DFT results

Task: estimate the EAM (force field) result for intermetallic Ta3Ag in P4/mmm, No. 123.
Answer: unit cell volume 73.03 Å³, number of atoms in the cell 4 and volume per atom 18.26 Å³

Q: What does r2SCAN give for MoCd8Zn7Si16P32 in I-4, No. 82?
A: The volume of the unit cell is 2572 Å³ and the number of formula units Z is 2.

Q: What does r2SCAN give for intermetallic Sr3Pt4Sn4 in I-43m, No. 217?
A: The unit cell volume (Z = 2) is 574.0 Å³.

Task: estimate the PET-MAD-S 1.6 (machine-learned potential) result for Be8HfNb3 in Fmmm.
Answer: unit cell volume (48 atoms) 569.1 Å³

Q: What does r2SCAN+U give for Rb3FeO3 (rubidium iron oxide) in C2/m, No. 12?
A: The unit cell volume is 565.0 Å³, the number of formula units Z is 4 and the volume per atom is 20.18 Å³.

Task: estimate the r2SCAN+rVV10 result for K2Sn2O3 (potassium tin oxide) in P42/nnm, No. 134.
Answer: unit cell volume 579.0 Å³, number of formula units Z 4 and volume per atom 20.68 Å³

Q: What does PBEsol give for RbMg4YSb4 in P2/m?
A: The unit cell volume is 291.7 Å³ and the number of formula units Z is 1.

Task: estimate the PET-OMat-S (machine-learned potential) result for Ca4SnAs in P4/mmm.
Answer: unit cell volume 194.4 Å³ and number of atoms in the cell 6